Simulation summary

Crystal, Space group, Method, Remark, Result
ZrCr5MoP4, Amm2, PBEsol+DMFT, -, Sommerfeld parameter γ 38.01 mJ/(mol K²)
K2TaNbO6, Cm, DFT-PBEsol, -, lowest optical phonon frequency at Γ (imaginary shown as negative) 70.05 cm^-1; average linear thermal expansion coefficient at 300 K 3.541 10⁻⁶/K; Grüneisen γ(300 K) 0.694; C_p(300 K) 201.8 J/(mol K); entropy at 298.15 K 214.8 J/(mol K)
Ba2CaAg, P4mm, DFT (r2SCAN), -, energy above hull (E_hull) 38 meV atom⁻¹; E_coh 2.38 eV atom⁻¹; electronic DOS g(E_F) 0.50 per eV per atom; bare linear specific-heat coefficient γ_b 4.76 mJ/(mol K²); ρ 4.06 g/cm³
Ca6Sn2NS, Fm-3m, r2SCAN+rVV10, -, energy above hull (E_hull) 29 meV atom⁻¹; E_coh 4.02 eV atom⁻¹; electronic DOS g(E_F) 0.57 per eV per atom; bare linear specific-heat coefficient γ_b 13.5 mJ/(mol K²); ρ 3.36 g/cm³; ΔH_f (incl. SOC) -1.217 eV atom⁻¹
Y2RuIr, P4/mmm, DFT (r2SCAN), -, energy above hull (E_hull) 39 meV atom⁻¹; E_coh 6.02 eV atom⁻¹; electronic DOS g(E_F) 0.43 per eV per atom; bare linear specific-heat coefficient γ_b 4.08 mJ/(mol K²); ρ 9.93 g/cm³; ΔH_f (incl. SOC) -0.593 eV atom⁻¹
Rh2CrAl, Fm-3m, DFT (r2SCAN), -, energy above hull (E_hull) 17 meV atom⁻¹; E_coh 5.13 eV atom⁻¹; electronic DOS g(E_F) 1.03 per eV per atom; bare linear specific-heat coefficient γ_b 9.72 mJ/(mol K²); ρ 8.72 g/cm³
YSc2, R-3m, DFT (r2SCAN), -, energy above hull (E_hull) 59 meV atom⁻¹; E_coh 4.00 eV atom⁻¹; electronic DOS g(E_F) 0.81 per eV per atom; bare linear specific-heat coefficient γ_b 5.76 mJ/(mol K²); ρ 3.59 g/cm³
PrAuIn, P-62m, DFT (r2SCAN), 4f levels left out, energy above hull (E_hull) 0.0 meV atom⁻¹; electronic DOS g(E_F) 0.48 per eV per atom; bare linear specific-heat coefficient γ_b 3.39 mJ/(mol K²); ρ 10.13 g/cm³; ΔH_f (incl. SOC) -0.844 eV atom⁻¹